N12 gives Ni<sub>4</sub>Pt<sub>8</sub>V<sub>3</sub>Ta in No. 23 a net moment of 0.00 μB/formula unit.
r²SCAN gives Rh<sub>2</sub>YGeSi in No. 129 a magnetic moment of 0.00 μB per formula unit.
r2SCAN+rVV10 gives NiY<sub>6</sub>Sb<sub>2</sub> in No. 189 a net moment per formula unit of 4.4 μB.
r2SCAN+rVV10 predicts that Sr<sub>2</sub>NF in No. 166 has a total magnetic moment of 0.00 μB/formula unit.
HSEsol predicts that InBi<sub>8</sub>Ag<sub>7</sub>Cs<sub>16</sub>Br<sub>48</sub> in No. 225 has a magnetic moment of 0.00 μB/formula unit.
r2SCAN+rVV10 predicts that PbS<sub>2</sub> in No. 140 has a total magnetic moment per formula unit of 0.00 μB.
r2SCAN+rVV10 predicts that Mn<sub>4</sub>As<sub>2</sub>Te in No. 160 has a magnetic moment of 0.00 μB/formula unit.
r2SCAN+U predicts that Ti<sub>3</sub>O<sub>4</sub> in No. 12 has a net magnetic moment of 0.00 μB per formula unit.
HSE03 predicts that ZnCo<sub>4</sub>Hf in No. 216 (remark: doubtful) has a net magnetic moment of 6.50 μB per formula unit.
r²SCAN predicts that Ta<sub>2</sub>Co<sub>4</sub>O<sub>9</sub> in No. 165 has a net moment per formula unit of 0.00 μB.
r²SCAN gives Co<sub>3</sub>Y<sub>2</sub>Ge<sub>5</sub> in No. 72 a magnetic moment of 0.89 μB/formula unit.
r²SCAN predicts that Nd2PdPb in P21/m (remark: 4f moments left out; the magnetic order is undecided) has a total magnetic moment per formula unit of 0.38 μB.
GGA-PBEsol gives V<sub>5</sub>S<sub>4</sub> in No. 87 a total magnetic moment per formula unit of 0.00 μB.
r²SCAN gives LaGeB in No. 109 a net magnetic moment of 0.00 μB per formula unit.
PBEsol+SOC predicts that Co<sub>3</sub>Cr in No. 59 (remark: doubtful) has a net magnetic moment of 1.17 μB/formula unit.
r2SCAN+U predicts that MnCs<sub>2</sub>O<sub>4</sub> in No. 9 has a magnetic moment per formula unit of 1.00 μB.